PBEsol+DMFT predicts that FeCoNi (space group P3m1) (on the lattice of RuCoNi) has an electronic heat capacity coefficient γ of 50.55 mJ/(mol K²). r2SCAN meta-GGA predicts that RbAu(SeO4)2 (space group C2/m) has a vibrational entropy (50 K) of 46 J/(mol K), a vibrational entropy (100 K) of 109 J/(mol K), a vibrational entropy (200 K) of 215 J/(mol K), a vibrational entropy (298 K) of 296 J/(mol K), a vibrational entropy (600 K) of 472 J/(mol K) and a vibrational entropy (1000 K) of 616 J/(mol K).